DFT results

* 2H-tin disulfide, 2D sheet, layer count 1: PBEsol+D3 hole effective mass (harmonic mean over directions) 0.435 mₑ
* InSbSSe2 (P3m1), sheet, 1 layer: r2SCAN+D3(BJ) hole effective mass (harmonic mean over directions) 0.398 mₑ
* KBaSeBr (P4/mmm): rMS-RPBEl (remark: doubtful) hole effective mass (harmonic mean over directions) 0.615 mₑ
* Cs2Y2MgZnSe6 (Amm2): vdW-DF3-opt2 hole effective mass (harmonic mean over directions) 0.512 mₑ, mixing energy relative to CsYZnSe3 and CsYMgSe3 in the Cmcm structure 0.657 meV atom⁻¹